{"compound": "YPSe3S", "space_group": "P-1", "method": "r²SCAN+rVV10", "per-atom electron population of the occupied Y(4d) states": 1.7, "per-atom electron population of the occupied P(3p) states": 2.9, "per-atom electron population of the occupied Se(4p) states": 4.5, "barycentre of the filled part of the Se 4p band referenced to the valence band edge E_v [eV]": -2.08, "per-atom electron population of the occupied S(3p) states": 4.5, "barycentre of the filled part of the S 3p band referenced to the valence band edge E_v [eV]": -2.22}
{"compound": "Ti2Pt2S3Se5", "space_group": "Pm", "system": "Cl-on-S substitution (site 3 of 3), 16.7% Cl", "method": "r²SCAN+SOC", "D(E) averaged from about 0.4 eV below to about 0.4 eV above E_F [states/eV per atom]": 0.365}
{"compound": "SbNi8CuSn2", "space_group": "P3m1", "method": "DFT (r2SCAN)", "average volume per atom [Å^3/atom]": 12.7}
{"compound": "In2Ge", "space_group": "Fm-3m", "method": "DFT (r2SCAN)", "average volume per atom [Å^3/atom]": 26.5}